RbK2AlAs2 [Ibam] | r²SCAN+rVV10 shifted to the HSE06 gap | long-wavelength refractive index 2.49 | high-frequency dielectric constant 6.22 | optical constant n at 589 nm 2.94 | long-wavelength birefringence 0.074 | birefringence at 589 nm 0.134 | E_onset (direct absorption, α = 1/μm) 1.59 eV
FeMoTe2 [P3m1] | r²SCAN+rVV10 shifted to the HSE06 gap | long-wavelength refractive index 4.69 | high-frequency dielectric constant 22.0 | optical constant n at 589 nm 3.82 | long-wavelength birefringence 0.996 | birefringence at 589 nm 0.485 | E_onset (direct absorption, α = 1/μm) 0.68 eV
GdBiO3 [R-3] | r²SCAN shifted to the HSE06 gap | long-wavelength refractive index 2.21 | high-frequency dielectric constant 4.88 | optical constant n at 589 nm 2.28 | long-wavelength birefringence 0.036 | birefringence at 589 nm 0.040 | constringence 24
bismuth zinc titanate (Bi2ZnTiO6) [Amm2] | r²SCAN shifted to the HSE06 gap | long-wavelength refractive index 2.22 | high-frequency dielectric constant 4.93 | optical constant n at 589 nm 2.29 | long-wavelength birefringence 0.182 | birefringence at 589 nm 0.202 | constringence 23
Rb3Tb2HoTe6 [C2/m] | r²SCAN+rVV10 shifted to the HSE06 gap | long-wavelength refractive index 2.47 | high-frequency dielectric constant 6.11 | optical constant n at 589 nm 2.76 | long-wavelength birefringence 0.153 | birefringence at 589 nm 0.274 | E_onset (direct absorption, α = 1/μm) 2.89 eV
LiAg2PdCl6 [P1] | r²SCAN shifted to the HSE06 gap | long-wavelength refractive index 2.23 | high-frequency dielectric constant 4.99 | optical constant n at 589 nm 2.16 | long-wavelength birefringence 0.173 | birefringence at 589 nm 0.325 | E_onset (direct absorption, α = 1/μm) 1.74 eV
LaBiO2S [P3m1] | r²SCAN shifted to the HSE06 gap | long-wavelength refractive index 2.51 | high-frequency dielectric constant 6.32 | optical constant n at 589 nm 2.65 | long-wavelength birefringence 0.042 | birefringence at 589 nm 0.045 | constringence 15
FeSb3(PO4)6 [R3] | r²SCAN+U shifted to the HSE06 gap | long-wavelength refractive index 1.66 | high-frequency dielectric constant 2.75 | optical constant n at 589 nm 1.68 | long-wavelength birefringence 0.011 | birefringence at 589 nm 0.013 | constringence 46
C12H34Cl2N4O2P2Pt [P-1] | r²SCAN+rVV10 shifted to the HSE06 gap | long-wavelength refractive index 1.69 | high-frequency dielectric constant 2.84 | optical constant n at 589 nm 1.71 | long-wavelength birefringence 0.032 | birefringence at 589 nm 0.031 | constringence 42
Rb3AsO3 [P213] | r²SCAN shifted to the HSE06 gap | long-wavelength refractive index 1.71 | high-frequency dielectric constant 2.94 | optical constant n at 589 nm 1.75 | constringence 26 | E_onset (direct absorption, α = 1/μm) 4.53 eV | calculated onset energy in excess of the band gap Eg 0.00 eV
ZnSb2H4F16 [P-1] | r²SCAN+rVV10 shifted to the HSE06 gap | long-wavelength refractive index 1.44 | high-frequency dielectric constant 2.06 | optical constant n at 589 nm 1.44 | long-wavelength birefringence 0.033 | birefringence at 589 nm 0.034 | constringence 90
K2SrNp2O7 [I4/mmm] | r²SCAN shifted to the HSE06 gap | long-wavelength refractive index 1.93 | high-frequency dielectric constant 3.73 | optical constant n at 589 nm 1.99 | long-wavelength birefringence 0.013 | birefringence at 589 nm 0.021 | E_onset (direct absorption, α = 1/μm) 3.09 eV
La3AuSiSe7 [P63] | r²SCAN+rVV10 shifted to the HSE06 gap | long-wavelength refractive index 2.79 | high-frequency dielectric constant 7.76 | optical constant n at 589 nm 3.05 | long-wavelength birefringence 0.093 | birefringence at 589 nm 0.127 | E_onset (direct absorption, α = 1/μm) 2.67 eV
Cs2RbInBi2 [Ibam] | r²SCAN+rVV10 shifted to the HSE06 gap | long-wavelength refractive index 2.97 | high-frequency dielectric constant 8.83 | optical constant n at 589 nm 3.11 | long-wavelength birefringence 0.215 | birefringence at 589 nm 0.619 | E_onset (direct absorption, α = 1/μm) 1.00 eV
Na2AgSrF8 [P-1] | r²SCAN shifted to the HSE06 gap | long-wavelength refractive index 1.87 | high-frequency dielectric constant 3.51 | optical constant n at 589 nm 2.40 | long-wavelength birefringence 0.309 | birefringence at 589 nm 0.928 | E_onset (direct absorption, α = 1/μm) 2.06 eV
CdMn2Cl6 [C2/m] | r²SCAN+U+rVV10 shifted to the HSE06 gap | long-wavelength refractive index 1.82 | high-frequency dielectric constant 3.33 | optical constant n at 589 nm 1.85 | long-wavelength birefringence 0.048 | birefringence at 589 nm 0.052 | constringence 40
SrAgVO4 [P21/m] | r²SCAN shifted to the HSE06 gap | long-wavelength refractive index 1.99 | high-frequency dielectric constant 3.96 | optical constant n at 589 nm 2.04 | long-wavelength birefringence 0.058 | birefringence at 589 nm 0.066 | constringence 25
RbTlW2O8 [P-3m1] | r²SCAN shifted to the HSE06 gap | long-wavelength refractive index 1.77 | high-frequency dielectric constant 3.12 | optical constant n at 589 nm 1.80 | long-wavelength birefringence 0.034 | birefringence at 589 nm 0.035 | constringence 36
LiTa3Rh4Sb4 [I-42m] | r²SCAN shifted to the HSE06 gap | long-wavelength refractive index 3.90 | high-frequency dielectric constant 15.2 | optical constant n at 589 nm 4.81 | long-wavelength birefringence 0.002 | birefringence at 589 nm 0.048 | E_onset (direct absorption, α = 1/μm) 1.96 eV
MgGeTe2 [R-3m] | r²SCAN+rVV10 shifted to the HSE06 gap | long-wavelength refractive index 4.05 | high-frequency dielectric constant 16.4 | optical constant n at 589 nm 5.97 | long-wavelength birefringence 0.145 | birefringence at 589 nm 0.597 | E_onset (direct absorption, α = 1/μm) 1.87 eV
Cs2SnI5Cl [I4mm] | r²SCAN+rVV10 shifted to the HSE06 gap | long-wavelength refractive index 2.11 | high-frequency dielectric constant 4.46 | optical constant n at 589 nm 2.21 | long-wavelength birefringence 0.057 | birefringence at 589 nm 0.120 | E_onset (direct absorption, α = 1/μm) 1.41 eV
InSbI4 [C2/m] | r²SCAN+rVV10 shifted to the HSE06 gap | long-wavelength refractive index 2.71 | high-frequency dielectric constant 7.34 | optical constant n at 589 nm 3.07 | long-wavelength birefringence 0.063 | birefringence at 589 nm 0.314 | E_onset (direct absorption, α = 1/μm) 1.57 eV
Rb2K3Br5 [C2/m] | r²SCAN+rVV10 shifted to the HSE06 gap | long-wavelength refractive index 1.60 | high-frequency dielectric constant 2.57 | optical constant n at 589 nm 1.63 | long-wavelength birefringence 0.009 | birefringence at 589 nm 0.009 | constringence 38
Ac2NiCoO6 [R-3] | r²SCAN+U shifted to the HSE06 gap | long-wavelength refractive index 3.03 | high-frequency dielectric constant 9.18 | optical constant n at 589 nm 2.83 | long-wavelength birefringence 0.006 | birefringence at 589 nm 0.018 | E_onset (direct absorption, α = 1/μm) 1.78 eV